{"compound": "Ta12O11", "space_group": "I4/mmm", "system": "plane: (0 0 1), along: 1 0 0", "method": "DFT (r2SCAN)", "ideal shear strength of the (001) planes along a [GPa]": 30.8, "shear strain at the peak stress [%]": 26}